Computed values

When Zn<sub>4</sub>As<sub>2</sub>P in Fd-3m, cubic is calculated with r2SCAN meta-GGA, the energy above the hull (EAH) is 97 meV atom⁻¹, the energy of cohesion is 2.29 eV atom⁻¹, the Fermi-level density of states is 0.35 per eV per atom, the bare linear specific-heat coefficient γ<sub>b</sub> is 5.81 mJ/(mol K²) and the density is 5.28 g cm⁻³. When ZnNbTa in P4/nmm, tetragonal is calculated with PBEsol+DMFT, the γ<sub>el</sub> is 6.534 mJ/(mol K²). We ran r2SCAN meta-GGA on MnCrAs<sub>2</sub> in P-3m1, trigonal and found that its energy above the hull (EAH) is 8 meV atom⁻¹, its energy of cohesion is 3.54 eV atom⁻¹, its Fermi-level density of states is 0.35 per eV per atom, its bare linear specific-heat coefficient γ<sub>b</sub> is 3.32 mJ/(mol K²) and its density is 6.13 g cm⁻³. We ran r2SCAN meta-GGA on Sn<sub>3</sub>Pt<sub>4</sub>La<sub>2</sub>As in P-4m2, tetragonal and found that its energy above the hull (EAH) is 109 meV atom⁻¹, its energy of cohesion is 5.27 eV atom⁻¹, its Fermi-level density of states is 0.62 per eV per atom, its bare linear specific-heat coefficient γ<sub>b</sub> is 14.5 mJ/(mol K²), its density is 11.14 g cm⁻³ and its DFT+SOC formation energy is -0.926 eV atom⁻¹. When Zr<sub>9</sub>C<sub>2</sub>N<sub>4</sub> in P-3c1, trigonal is calculated with r2SCAN, harmonic, the r²SCAN-calculated S<sub>vib</sub> at 298 K is 327 J/(mol K), the frequency of the top phonon branch at Γ at the r2SCAN level, ignoring LO-TO splitting is 564 cm-1, the r²SCAN minimum phonon frequency (negative if imaginary, otherwise set to 0) is 0 cm-1, the frequency of the lowest-lying optic mode at the Brillouin-zone centre (r²SCAN, imaginary taken as negative) is 76 cm-1, the r²SCAN mean phonon frequency is 299 cm-1 and the DFT-r2SCAN zero point energy is 55.6 meV atom⁻¹. We ran r2SCAN meta-GGA on Cu2Zn8Al in C2/m and found that its energy above the hull (EAH) is 79 meV atom⁻¹, its energy of cohesion is 2.11 eV atom⁻¹, its Fermi-level density of states is 0.26 per eV per atom, its bare linear specific-heat coefficient γ<sub>b</sub> is 6.7 mJ/(mol K²) and its density is 7.44 g cm⁻³. We ran r2SCAN meta-GGA on NiSr<sub>3</sub>Ba in Pm-3m, cubic and found that its energy above the hull (EAH) is 77 meV atom⁻¹, its energy of cohesion is 2.36 eV atom⁻¹, its Fermi-level density of states is 0.69 per eV per atom, its bare linear specific-heat coefficient γ<sub>b</sub> is 8.15 mJ/(mol K²) and its density is 3.37 g cm⁻³. When PaGeSe in I4/mmm, tetragonal is calculated with r2SCAN meta-GGA, the energy above the hull (EAH) is 0.0 meV atom⁻¹, the energy of cohesion is 5.41 eV atom⁻¹, the Fermi-level density of states is 0.79 per eV per atom, the bare linear specific-heat coefficient γ<sub>b</sub> is 5.55 mJ/(mol K²), the density is 9.57 g cm⁻³ and the DFT+SOC formation energy is -1.168 eV atom⁻¹. We ran r2SCAN+rVV10 on NdSbTe in P4/nmm, tetragonal (remark: 4f levels left out) and found that its energy above the hull (EAH) is 0.0 meV atom⁻¹, its Fermi-level density of states is 0.19 per eV per atom, its bare linear specific-heat coefficient γ<sub>b</sub> is 1.32 mJ/(mol K²), its density is 7.34 g cm⁻³ and its DFT+SOC formation energy is -1.398 eV atom⁻¹. We ran r2SCAN meta-GGA on Al<sub>2</sub>ZnAg<sub>4</sub> in R-3m, rhombohedral and found that its energy above the hull (EAH) is 76 meV atom⁻¹, its energy of cohesion is 2.85 eV atom⁻¹, its Fermi-level density of states is 0.26 per eV per atom, its bare linear specific-heat coefficient γ<sub>b</sub> is 4.34 mJ/(mol K²) and its density is 7.62 g cm⁻³. We ran r2SCAN, harmonic on WMgSrBaO<sub>6</sub> in F-43m, cubic and found that its high-to-low edge ratio of the lowest-lying vibrational band gap at the r2SCAN level (1 if no gap opens) is 1.09, its DFT-r2SCAN zero point energy is 60.4 meV atom⁻¹ and its r²SCAN-calculated S<sub>vib</sub> at 298 K is 229 J/(mol K). When Sc<sub>2</sub>Gd<sub>2</sub>Ge<sub>2</sub>O in I4/mmm, tetragonal is calculated with r2SCAN meta-GGA, the energy above the hull (EAH) is 0.0 meV atom⁻¹, the energy of cohesion is 5.47 eV atom⁻¹, the Fermi-level density of states is 0.27 per eV per atom, the bare linear specific-heat coefficient γ<sub>b</sub> is 4.55 mJ/(mol K²) and the density is 6.66 g cm⁻³.